First-principles data

Compound & Symmetry & Theory & Result \\
\hline
Ba$_{8}$Te$_{4}$Se$_{3}$S & #166 & r2SCAN+rVV10 & rms displacement at 298 K (Ba, c) 0.109 Å; rms displacement at 298 K (Ba, perpendicular to c) 0.109 Å; rms displacement at 298 K (Te, c) 0.108 Å; rms displacement at 298 K (Te, perpendicular to c) 0.111 Å; rms displacement at 298 K (Se, c) 0.112 Å; rms displacement at 298 K (Se, perpendicular to c) 0.110 Å \\
HgAl2S4 & I-4 & r²SCAN & rms displacement at 298 K (Hg, c) 0.155 Å; rms displacement at 298 K (Hg, perpendicular to c) 0.131 Å; rms displacement at 298 K (Al, c) 0.100 Å; rms displacement at 298 K (Al, perpendicular to c) 0.103 Å; rms displacement at 298 K (S, c) 0.109 Å; rms displacement at 298 K (S, perpendicular to c) 0.106 Å \\
MgZnSeS & #156 & r²SCAN & rms displacement at 298 K (Mg, c) 0.119 Å; rms displacement at 298 K (Mg, perpendicular to c) 0.111 Å; rms displacement at 298 K (Zn, c) 0.114 Å; rms displacement at 298 K (Zn, perpendicular to c) 0.114 Å; rms displacement at 298 K (Se, c) 0.103 Å; rms displacement at 298 K (Se, perpendicular to c) 0.100 Å \\
NaCaAlF6·H2O & P21/c & r²SCAN & rms displacement at 298 K (H, a) 0.169 Å; rms displacement at 298 K (H, b) 0.160 Å; rms displacement at 298 K (H, c) 0.195 Å; rms displacement at 298 K (F, a) 0.110 Å; rms displacement at 298 K (F, b) 0.108 Å; rms displacement at 298 K (F, c) 0.101 Å \\
kröhnkite-type Na$_{2}$Mn(SO$_{4}$)$_{2}$·2H$_{2}$O & - & r2SCAN+U & rms displacement at 298 K (O, a) 0.122 Å; rms displacement at 298 K (O, b) 0.128 Å; rms displacement at 298 K (O, c) 0.123 Å \\
SrBiO$_{2}$I & #63 & r²SCAN & rms displacement at 298 K (O, a) 0.091 Å; rms displacement at 298 K (O, b) 0.123 Å; rms displacement at 298 K (O, c) 0.090 Å; rms displacement at 298 K (I, a) 0.129 Å; rms displacement at 298 K (I, b) 0.134 Å; rms displacement at 298 K (I, c) 0.119 Å \\
KGdMo$_{2}$O$_{8}$ & #2 & r²SCAN & rms displacement at 298 K (Mo, a) 0.084 Å; rms displacement at 298 K (Mo, b) 0.090 Å; rms displacement at 298 K (Mo, c) 0.093 Å; rms displacement at 298 K (O, a) 0.110 Å; rms displacement at 298 K (O, b) 0.111 Å; rms displacement at 298 K (O, c) 0.117 Å \\